La2ZnO4 (Cmce); GGA-PBE; volume of the conventional unit cell (28 atoms) 404.0 Å³
ZnWO4 (#88); GGA-PBEsol (remark: doubtful: it relaxed to a cell whose proportions differ from the given one's by over 8%); volume of the conventional unit cell (24 atoms) 262.2 Å³; volume per atom 10.92 Å³
Fe2NiBe3 (P63/mmc); GGA-PBE; volume of the conventional unit cell (Z = 2) 110.5 Å³; volume per atom 9.210 Å³
Pb4MgSe3Te2 (#160); GGA-PBE; volume of the conventional unit cell (hexagonal axes, Z = 3) 907.0 Å³
SrCa2O3 (P-3m1); GGA-PBEsol; volume of the conventional unit cell (Z = 1) 88.10 Å³; volume per atom 14.68 Å³
CsAsH (#2); HSE; volume of the conventional unit cell 183.3 Å³; number of atoms in the cell 6
Y2Ni2In (#71); r²SCAN; volume of the conventional unit cell 199.6 Å³; number of formula units Z 2
Sc2Ir3Al9 (#63); r²SCAN; volume of the conventional unit cell 888.7 Å³; number of formula units Z 4